Rb2Mn3S4 [Ibam] was studied in r2SCAN+DMFT at 600 K, paramagnetic, where its largest single-axis instantaneous local moment from dynamical mean-field theory equals 4.72 μB, its DMFT long-time local moment along one axis in the paramagnetic state, maximum over sites equals 4.69 μB and its DMFT band gap in the paramagnetic phase equals 2.72 eV.